Computed values

At the r2SCAN level, GeSi₃O₈ (#154) shows a phonon-induced slope of E_g(T) at 300 K without thermal expansion of -1.01 meV/K, an electron-phonon zero-point renormalization of the band gap (fixed lattice) of -736 meV and an explicit electron-phonon contribution to the E_g shift at 300 K (zero-point plus thermal) of -919 meV.
At the r2SCAN level, TiRhBi (#216) shows a slope of E_g(T) at T = 300 K of -0.26 meV/K, a band gap ZPR of -37 meV, a total bandgap shift (zero-point + thermal) at 300 K of -94 meV, a thermal shift of the energy gap on going from 0 to 300 K of -57 meV and an average electronic dielectric constant of 19.90.